DFT results

Calculations on Ir2O8TaV (space group Immm) (ε_biax = -0.5% in the (001) plane) with DFT (PBEsol) yield a lowest optical phonon at the zone centre (negative if imaginary) of 45.89 cm⁻¹. Calculations on AuLiRb2Se2 (space group C2/m) with DFT (r2SCAN) yield a formation energy of -1.07 eV per atom. Calculations on NiRhSi (space group Pnma) with DFT (r2SCAN) yield a permittivity at 633 nm (ε1) of 5.2 and a permittivity at 633 nm (ε2) of 22. Calculations on Cu6SnZn6 (space group Immm) with DFT (r2SCAN) yield an electrons per atom (filled shells, Cu 3d) of 9.8, a band centre from the Fermi level (filled shells, Cu 3d) of -3.41 eV, an electrons per atom (filled shells, Zn 3d) of 10, a band centre from the Fermi level (filled shells, Zn 3d) of -7.79 eV, an electrons per atom (filled shells, Sn 5s) of 1.8 and a band centre from the Fermi level (filled shells, Sn 5s) of -7.12 eV. With DFT (r2SCAN), we obtain for CsSeTl (space group P4/nmm) a formation energy of -0.87 eV per atom. With PET-MAD-S 1.6 (machine-learned potential), we obtain for SiGe4C (space group P3m1) a lowest optical phonon at the zone centre (negative if imaginary) of 65.92 cm⁻¹. Calculations on Fr2Rb2Ag4TeSe3 (space group Cm) with DFT (r2SCAN) yield a density of 5.931 g/cm³, a mean distance to the nearest neighbour of 3.008 Å, a lattice constant a of 22.62 Å, a lattice constant b of 4.651 Å, a lattice constant c of 8.047 Å and a β of the conventional cell of 110.8 °. With DFT (r2SCAN), we obtain for ordered ZnSe0.6Te0.4 (space group C2/m) a mean distance from the Zn site to its 6 nearest neighbours of 2.770 Å. Calculations on In2Mg8Ni (space group Immm) with DFT (r2SCAN) yield an elastic constant (C44) of 30.8 GPa, an elastic constant (C55) of 18.3 GPa and an elastic constant (C66) of 38.6 GPa. Calculations on BiSb3Te6 (space group R-3m) with r²SCAN+D4 yield a volume of 33.7 Å³ per atom. Calculations on BrGaSe (space group Pmn21) with r²SCAN+rVV10 yield a hole density of states mass of 2.7 m_e, an effective density of valence states at 300 K of 1.1e+20 per cm³ and a distance to the next valence band of 0.14 eV. With hybrid DFT (HSE06), we obtain for an Y atom occupying a Ba lattice site in BaO8PdS2 (space group C2/m) a transition level above valence band (+1/0) of 1.59 eV and a transition level below conduction band (+1/0) of 1.73 eV. Calculations on AuSe2Y (space group Ama2) with r²SCAN shifted to the HSE06 gap yield a computed onset above band gap of 0.15 eV, an onset of direct absorption at 10 per μm of 1.86 eV, a direct absorption at 589 nm of 30 per μm and an efficiency of an ideal solar cell 0.5 μm thick by direct absorption of 26.4 %. Calculations on CdCl2EuO2Sr (space group Cm) with DFT (r2SCAN) yield a formation energy of -2.42 eV per atom. Calculations on Br2Cl4MnTl2 (space group I4/mmm) with DFT (LDA) yield a computed band gap of 0.50 eV. Calculations on CsInPo2 (space group I4/mcm) with r²SCAN+rVV10 yield a field gradient Vzz (Cs) of 7.81 ×10²¹ V/m², a field gradient's asymmetry (Cs) of 0.00, a quadrupole coupling size (Cs) of 0.648 MHz, a highest NQR line (Cs) of 0.139 MHz, a field gradient Vzz (In) of -2.22 ×10²¹ V/m² and a field gradient's asymmetry (In) of 0.00.